First-principles data

Pt6Cu3H (space group Pmmn), (301) surface, slab: large by r²SCAN => *OH adsorption energy ΔE from r2SCAN 0.29 eV